{"formula": "Rb2PuAs2O6", "sg": "C2/m", "xc": "DFT-r2SCAN", "E_form [eV atom⁻¹]": -2.12}
{"formula": "orthorhombic Rb3NbTe2Se2", "sg": "Fmm2", "xc": "r2SCAN+rVV10", "E_form [eV atom⁻¹]": -1.14}
{"formula": "monoclinic In6S7", "sg": "P2_1/m", "xc": "vdW-DF3-opt2", "E_form [eV atom⁻¹]": -0.58}
{"formula": "orthorhombic Al4TiGeO10", "sg": "Amm2", "xc": "r2SCAN+D3(BJ)-ATM", "E_form [eV atom⁻¹]": -3.02}
{"formula": "orthorhombic CaLa6In5", "sg": "Immm", "xc": "DFT-r2SCAN", "E_form [eV atom⁻¹]": -0.54}
{"formula": "HgCl2", "sg": "Pnma", "experiment": "formation enthalpy -224.3 kJ/mol, or -0.7749 eV/atom (orthorhombic)", "xc": "vdW-DF2", "E_form [eV atom⁻¹]": -0.69}
{"formula": "orthorhombic Ba2BiInSe5", "sg": "Cmc2_1", "xc": "optB88-vdW", "E_form [eV atom⁻¹]": -1.30}
{"formula": "tetragonal Ta3Mo2Au", "sg": "P4/mmm", "xc": "DFT-r2SCAN", "E_form [eV atom⁻¹]": -0.13}